DFT results

PbTiO2 [C2/m] by r2SCAN+U+rVV10 => cell volume V (160 atoms) 2624 Å³
intermetallic LiNi2 [No. 227] by DFT (PBEsol) => cell volume V (24 atoms) 284.0 Å³, volume per atom 11.83 Å³
MoSi2N4 [No. 194] by DFT (r2SCAN) => cell volume V 146.2 Å³, number of atoms in the cell 14
BaSr3O8 (barium strontium oxide) [No. 69] by DFT (PBEsol) => cell volume V 747.8 Å³, number of formula units Z 4, volume per atom 15.58 Å³